A (001) slab of silver nickelate (AgNiO2) (C2/c) (7.4 Å thick layer) was studied in PBEsol+DMFT, where its largest lasting moment of a d shell in the paramagnet equals 1.222 μB and its largest instantaneous moment of a d shell equals 1.552 μB. Within r²SCAN, SrAgW2O8 (strontium silver tungsten oxide) (P-1) (remark: has imaginary modes) is found to have a most imaginary phonon frequency of -18 cm-1, a highest phonon frequency of 943 cm-1 and a highest longitudinal phonon frequency at gamma of 943 cm-1. Within r²SCAN, the W-Mo-Cr compound W5Mo6Cr (Immm) is found to have a plasma frequency of 5.67 eV, a rms Fermi velocity of 6.06 ×10⁵ m/s, a resistivity times mean free path of 10.0 ×10⁻¹⁶ Ω m², a lowest plasma frequency of 5.56 eV, a highest plasma frequency of 5.76 eV and a resistivity times mean free path along best axis of 9.65 ×10⁻¹⁶ Ω m². Within r²SCAN+rVV10, LiYZrON2 (P3m1) is found to have a formation energy of -2.23 eV per atom. Within HSE, a (001) slab of barium zinc pyrophosphate (BaZnP2O7) (P-1) (terminated by BaO over 2 O, from the bulk band edges) is found to have a surface electron affinity of 0.54 eV. Within r²SCAN+rVV10, Co3In3P4 (cobalt indium phosphide) (Pmn21) is found to have a formation energy of -0.34 eV per atom. Cu4O(SeO3)3 (P-1) was studied in r²SCAN, where its distance to the next valence band of its spin equals 0.02 eV. TcO2F3 (P-1) was studied in r²SCAN+rVV10, where its elastic constant (C11) equals 25.5 GPa, its elastic constant (C12) equals 6.5 GPa, its elastic constant (C13) equals 12.1 GPa, its elastic constant (C22) equals 37.4 GPa, its elastic constant (C23) equals 12.0 GPa and its elastic constant (C33) equals 29.2 GPa. A (10-10) slab of MnCo5Ge3 (manganese cobalt germanide) (P63/mcm) was studied in r²SCAN (remark: on the second side of (10−10), next to Co), where its barrier to splitting gaseous CH4 in r2SCAN equals 0.93 eV, its energy of CH4's fragments side by side in r2SCAN equals 0.60 eV and its transition-state energy for splitting CH4 in r2SCAN equals 0.93 eV. A (101) slab of K2LiAlP2 (potassium lithium aluminum phosphide) (Ibam) (terminated by KP over LiAl, from the bulk band edges) was studied in HSE, where its surface electron affinity equals 1.17 eV. HfIrAuZn (I-4m2) was studied in r²SCAN, where its resistivity times mean free path along worst axis equals 81.1 ×10⁻¹⁶ Ω m². Within r²SCAN+rVV10, PdGa2I8 (palladium gallium iodide) (C2/m) is found to have a field gradient Vzz (Ga) of 6.14 ×10²¹ V/m², a field gradient's asymmetry (Ga) of 0.77, a quadrupole coupling size (Ga) of 25.4 MHz and a highest NQR line (Ga) of 13.9 MHz. GdICl2 (C2/m) was studied in r²SCAN+rVV10, where its shear modulus equals 5 GPa and its Young's modulus equals 14 GPa. K3Cr11S18 (potassium chromium sulfide) (C2/m) (temp. 300 K) was studied in r²SCAN, where its frequency below which heat is carried in 100 nm grains (50%) equals 103 cm-1 and its frequency below which heat is carried in 100 nm grains (90%) equals 195 cm-1. Within PBE0, a substitutional silicon impurity at the zirconium site adjacent to a substitutional silicon impurity at the zirconium site in m-zirconium dioxide (remark: some electrons of Si_Zr–Si_Zr(-2) may be the host's own; a level of Si_Zr–Si_Zr may be missing) is found to have a transition level above valence band (0/-2) of 5.04 eV. Within r²SCAN + SOC, BaPd(PO4)2 (C2/m) (remark: The undoped crystal's own electrons and holes change the coefficient by 10 μV/K or more up to 10¹⁸ per cm³ at 900 K, and the second set's often at heavier doping and lower temperature too. Those values hang on the gap, and on giving electrons and holes the same relaxation time. r2SCAN usually makes a gap too narrow. HSE06 gives these bands a gap of 2.62 eV) is found to have a undoped Seebeck coefficient (best conducting, 600 K) of -472 μV/K, a undoped Seebeck coefficient (best conducting, 900 K) of -321 μV/K, a undoped Seebeck coefficient (second, 600 K) of 395 μV/K, a undoped Seebeck coefficient (second, 900 K) of 437 μV/K, a undoped Seebeck coefficient (third, 600 K) of -756 μV/K and a undoped Seebeck coefficient (third, 900 K) of -454 μV/K. the Hf-Rh-Ir-Pt compound HfRhIrPt (Pmmm) was studied in r²SCAN, where its resistivity times mean free path along worst axis equals 11.5 ×10⁻¹⁶ Ω m². Within AM05, the Ti-Ta-W compound TiTaW6 (Amm2) is found to have a volume of 15.7 Å³ per atom. Within r²SCAN, the Ca-Sc-Sn compound CaScSn2 (Amm2) is found to have a quadrupole coupling size (Sc) of 1.10 MHz and a highest NQR line (Sc) of 0.217 MHz. Within r²SCAN, cadmium metastannate (CdSnO3) (P21/m) is found to have a lowest optical phonon at the zone centre (negative if imaginary) of 54.32 cm⁻¹, a mean electronic relative permittivity of 3.998 and a long-wavelength refractive index (mean over directions) of 2.000. Cu2SnTe3 (Imm2) (+1.5% biaxial strain in the (010) plane) was studied in HISS, where its energy relative to the unstrained cell equals 4.056 meV/atom and its mean in-plane stress, positive in tension equals 1.474 GPa. Within r²SCAN, K3B3O4(OH)4·2H2O (Cmc21) is found to have a gap slope with pressure of 89.7 meV/GPa, a calculated gap slope with log volume of -3.30 eV, a calculated least direct gap slope with log volume of -3.49 eV and a hydrostatic bulk modulus of 36.8 GPa. YMnCrO6 (yttrium manganese chromium oxide) (P-31c) was studied in r²SCAN+U, where its quadrupole coupling size (O) equals 2.54 MHz and its highest NQR line (O) equals 0.734 MHz. Within r²SCAN, the Mn-Pd-Tl compound Mn2Pd9Tl (P4/mmm) (remark: the magnetic order is undecided) is found to have a largest atomic moment of 4.17 μB, a magnetisation of 0.63 T, a size of the spin polarisation at Fermi level of 36 % and a lead of parallel spins over the best other order of 3 meV per magnetic atom.